Ag2 Ca1 (Imma) by r2SCAN → unit cell volume (Z = 4) 276.4 Å³, volume per atom 23.03 Å³
Ga2 La1 Mn2 (I4/mmm) by PBEsol (remark: not the ground state) → unit cell volume (Z = 2) 182.1 Å³
EuGe2-type calcium disilicide by PET-OMAD-S (machine-learned potential) → unit cell volume (3 atoms) 62.03 Å³
CaNiCoF6 (P42nm) by r2SCAN+U → unit cell volume (18 atoms) 230.0 Å³, volume per atom 12.78 Å³
manganese monosulfide (R-3m) by PBEsol+U → unit cell volume (hexagonal axes, Z = 3) 106.1 Å³
TaPd6Zn (P4/mmm) by HSE12s → unit cell volume 119.0 Å³, number of atoms in the cell 8
Ca1 S3 Sr2 (P-3m1) by r2SCAN → unit cell volume 156.8 Å³, number of formula units Z 1
N2 Sc1 Y1 (C2/m) by BEEF-vdW → unit cell volume (24 atoms) 318.2 Å³, volume per atom 13.26 Å³
SrAg4Sb4 (I4/m) by HSE06 → unit cell volume (Z = 2) 525.2 Å³
AgRh3Se8 (R-3) by r2SCAN+rVV10 → unit cell volume (hexagonal axes) 691.6 Å³, number of atoms in the cell 36, volume per atom 19.21 Å³
Be1 P2 Ti3 (Pnma) by r2SCAN+rVV10 → unit cell volume (Z = 4) 314.9 Å³
NiCr2Se4 (C2/m) by r2SCAN → unit cell volume (14 atoms) 266.8 Å³, volume per atom 19.06 Å³
Rh3 Ti1 (Pm-3m) by r2SCAN → unit cell volume 55.76 Å³, number of formula units Z 1
Br3 N1 Y2 (Ibam) by r2SCAN → unit cell volume 586.0 Å³, number of atoms in the cell 24, volume per atom 24.42 Å³
Ni1 Pd1 Zr1 (C2/m) by r2SCAN → unit cell volume (Z = 4) 189.0 Å³
Ba1 F8 Lu2 (C2/m) by r2SCAN → unit cell volume (Z = 2) 296.8 Å³
ordered Zr0.5Ti0.5O2 (I41/a) by r2SCAN+U → unit cell volume 258.5 Å³, number of atoms in the cell 24
Cd6S3Se2Te (P4/mmm) by SevenNet-l3i5 (machine-learned potential) → unit cell volume 279.8 Å³, number of atoms in the cell 12
Ge1 In3 Pt4 Y2 (P-4m2) by r2SCAN → unit cell volume 207.1 Å³, number of atoms in the cell 10, volume per atom 20.71 Å³
Mo1 O6 W2 (P3m1) by rVV10 → unit cell volume (9 atoms) 104.8 Å³
lithium hydride (Fm-3m) by PET-OMAD-S (machine-learned potential) → unit cell volume (8 atoms) 62.40 Å³
B1 Cu2 Ga1 S4 (I-42m) by HSE06 → unit cell volume 262.9 Å³, number of atoms in the cell 16
BaEuSi (Pnma) by r2SCAN → unit cell volume 408.8 Å³, number of formula units Z 4, volume per atom 34.07 Å³
As3 Hg3 Pb2 Sb3 Sn1 (Cm) by SG4 → unit cell volume (Z = 2) 762.8 Å³, volume per atom 31.78 Å³